Simulation summary

[r2SCAN+U+rVV10] In2VCl5 in Imm2: energy above the ground-state hull = 168 meV atom⁻¹, theoretical density = 3.21 g/cm3
[r2SCAN] AgScSi2O6 in C2/c: energy above the ground-state hull = 6 meV atom⁻¹, E_coh = 6.14 eV per atom, theoretical density = 4.33 g/cm3
[r2SCAN] Na3Cd2SbO6 in C2/m: energy above the ground-state hull = 0.0 meV atom⁻¹, E_coh = 3.75 eV per atom, theoretical density = 5.64 g/cm3, E_form (SOC) = -1.668 eV per atom
[r2SCAN+U] Tl2UI4F2 in C2/m: energy above the ground-state hull = 62 meV atom⁻¹, theoretical density = 6.10 g/cm3
[r2SCAN] SnV4O12 in C2: energy above the ground-state hull = 38 meV atom⁻¹, E_coh = 5.63 eV per atom, theoretical density = 3.41 g/cm3, E_form (SOC) = -2.331 eV per atom
[r2SCAN+U+rVV10] InCrF3 in P-1: energy above the ground-state hull = 154 meV atom⁻¹, theoretical density = 4.80 g/cm3
[r2SCAN] PrCdSbO in P4/nmm (remark: 4f levels left out): energy above the ground-state hull = 0.0 meV atom⁻¹, theoretical density = 7.10 g/cm3, E_form (SOC) = -1.794 eV per atom
[r2SCAN] K3Tb2DyO6 in C2/m (remark: 4f levels left out): energy above the ground-state hull = 0.0 meV atom⁻¹, theoretical density = 5.94 g/cm3
[r2SCAN+rVV10] TlCrGeSe3 in P2_1/m: energy above the ground-state hull = 13 meV atom⁻¹, E_coh = 3.61 eV per atom, theoretical density = 6.35 g/cm3, E_form (SOC) = -0.539 eV per atom
[r2SCAN] Rb3La2PuO6 in C2/m: energy above the ground-state hull = 5 meV atom⁻¹, E_coh = 5.31 eV per atom, theoretical density = 6.26 g/cm3, E_form (SOC) = -2.771 eV per atom
[r2SCAN+rVV10] Ca4AsAt5 in C2/m: energy above the ground-state hull = 10 meV atom⁻¹, theoretical density = 5.64 g/cm3, E_form (SOC) = -1.460 eV per atom
[r2SCAN+rVV10] C5H7CdCl2N3O3 in P-1: energy above the ground-state hull = 142 meV atom⁻¹, E_coh = 4.49 eV per atom, theoretical density = 2.39 g/cm3